{"formula": "Th3Si2Se", "sg": "#71", "case": "spin-orbit: if heavy", "xc": "Ziman's formula (on r2SCAN's electron-phonon coupling, with PBEsol's spin-orbit correction)", "(1/ρ)(dρ/dT) of the phonon-limited resistivity at 300 K in r2SCAN with any SOC correction [% per K]": 0.365}
{"formula": "D023 HfAl3", "sg": "I4/mmm", "xc": "Ziman's formula (on r2SCAN's electron-phonon coupling, with PBEsol's spin-orbit correction)", "(1/ρ)(dρ/dT) of the phonon-limited resistivity at 300 K in r2SCAN with any SOC correction [% per K]": 0.393}
{"formula": "Sc2TaB6", "sg": "P6/mmm", "xc": "Ziman's formula (on r2SCAN's electron-phonon coupling, with PBEsol's spin-orbit correction)", "(1/ρ)(dρ/dT) of the phonon-limited resistivity at 300 K in r2SCAN with any SOC correction [% per K]": 0.511}